DFT results

| compound | space group | case | functional | electronic specific heat coefficient [mJ/(mol K²)] |
|---|---|---|---|---|
| orthorhombic C1 Hf2 N2 V1 | Imm2, no. 44 | in the unit cell of Hf2TiCN2 | PBEsol+DMFT | 15.138 |
| orthorhombic Cr2 Ir3 Pd2 Rh9 | Fmm2, no. 42 | - | PBEsol+DMFT | 60.72 |